DFT results

[DFT (r2SCAN)] PmTm3S6 in P21/m: unit cell volume (Z = 2) = 455.4 Å³
[DFT (r2SCAN)] K2PuZrS4 in P2/m: unit cell volume (8 atoms) = 200.2 Å³
[DFT (r2SCAN)] VWSi2 in Pm: unit cell volume (Z = 7) = 378.8 Å³
[PET-OMat-S+D3(BJ) (machine-learned potential)] hexagonal yttrium orthoscandate in P6₃/mmc: unit cell volume (10 atoms) = 135.0 Å³
[DFT (r2SCAN)] rhombohedral Mg₄Ag₅In in R3̄m: unit cell volume (hexagonal axes, 30 atoms) = 549.6 Å³
[DFT (r2SCAN)] tetragonal Zr₅TaZn₄ in P4/mmm: unit cell volume (10 atoms) = 188.8 Å³, volume per atom = 18.88 Å³
[DFT-PBE] orthorhombic KCu₂TaSe₄ in Ama2: unit cell volume = 871.7 Å³, number of formula units Z = 4
[DFT (r2SCAN)] tetragonal TiNb₄Si₃ in I4/mcm: unit cell volume = 506.6 Å³, number of formula units Z = 4, volume per atom = 15.83 Å³